{"compound": "Hg₂SnGeP₄", "space_group": "I-4", "method": "GGA-PBEsol", "cell volume [Å³]": 377.5, "number of formula units Z": 2}
{"compound": "Ag2In3", "space_group": "P-3m1", "method": "r²SCAN", "unit cell volume [Å³]": 114.5, "number of formula units Z": 1}
{"compound": "LaIr₃", "space_group": "R-3m", "method": "PET-OMat-S (machine-learned potential)", "cell volume (hexagonal axes) [Å³]": 677.0, "number of formula units Z": 9}
{"compound": "Sc₃Co₂In₄", "space_group": "P-6", "method": "GGA-PBEsol", "conventional cell volume (Z = 1) [Å³]": 166.8}
{"compound": "CaSbF₅", "space_group": "Cc", "method": "r²SCAN", "unit cell volume [Å³]": 464.8, "number of formula units Z": 4}
{"compound": "La2Ti2O7", "space_group": "C2/m", "method": "r²SCAN", "volume of the unit cell [Å³]": 363.2, "number of atoms in the cell": 22}
{"compound": "NiAsP₃", "space_group": "P-1", "method": "GGA-PBE", "unit cell volume [Å³]": 167.7, "number of atoms in the cell": 10, "volume per atom [Å³]": 16.77}
{"compound": "Hf₂S₃O", "space_group": "P2₁", "method": "PET-MAD-S 1.6 (machine-learned potential)", "cell volume (12 atoms) [Å³]": 225.1, "volume per atom [Å³]": 18.76}
{"compound": "K₂MnNp₂Se₆", "space_group": "C2/m", "method": "r²SCAN+rVV10", "unit cell volume [Å³]": 662.9, "number of atoms in the cell": 22}
{"compound": "GeSnSSe", "space_group": "Cm", "method": "LDA", "unit cell volume [Å³]": 358.3, "number of formula units Z": 4}
{"compound": "GdScO3", "space_group": "Pnma", "method": "vdW-DF2", "unit cell volume (20 atoms) [Å³]": 266.8, "volume per atom [Å³]": 13.34}
{"compound": "NbTi₃O₈", "space_group": "C222", "method": "GGA-PBEsol", "unit cell volume [Å³]": 282.1, "number of formula units Z": 2}
{"compound": "Sn4Zr4CN", "space_group": "C2/m", "method": "PET-OMat-S (machine-learned potential)", "cell volume V (20 atoms) [Å³]": 393.4}
{"compound": "La₂MnCuSi₄", "space_group": "Amm2", "method": "MACE-MPA-0 (machine-learned potential)", "cell volume V [Å³]": 305.7, "number of formula units Z": 2}
{"compound": "Al4P2NSb", "space_group": "Pmm2", "method": "GGA-PBE", "volume of the conventional unit cell [Å³]": 154.7, "number of formula units Z": 1}
{"compound": "Ta7Fe17Al8", "space_group": "Fm-3m", "method": "r²SCAN", "unit cell volume (Z = 4) [Å³]": 1592}
{"compound": "In₃AlSb₄", "space_group": "Pm", "method": "MACE-MPA-0 (machine-learned potential)", "unit cell volume [Å³]": 275.2, "number of formula units Z": 1}
{"compound": "InGa₄As₃Bi₂", "space_group": "R3m", "method": "MACE-MPA-0 (machine-learned potential)", "unit cell volume (hexagonal axes, 30 atoms) [Å³]": 856.9}
{"compound": "Cs₂Ga₇Te", "space_group": "P6₃mc", "method": "r²SCAN+rVV10", "unit cell volume (Z = 4) [Å³]": 1145}
{"compound": "BaCu₆O₈", "space_group": "Fm-3m", "method": "r²SCAN", "volume of the unit cell [Å³]": 839.4, "number of atoms in the cell": 60}
{"compound": "Ti₄PAsBi₂", "space_group": "P2/m", "method": "r²SCAN+SOC", "conventional cell volume [Å³]": 157.0, "number of formula units Z": 1}
{"compound": "CaZnSi", "space_group": "P6₃/mmc", "method": "r²SCAN", "unit cell volume [Å³]": 126.2, "number of atoms in the cell": 6, "volume per atom [Å³]": 21.04}
{"compound": "NbRh7", "space_group": "Fm-3m", "method": "r²SCAN", "cell volume (Z = 4) [Å³]": 451.2, "volume per atom [Å³]": 14.10}
{"compound": "SrGa2O4", "space_group": "P21/m", "method": "r²SCANh", "cell volume [Å³]": 168.1, "number of formula units Z": 2}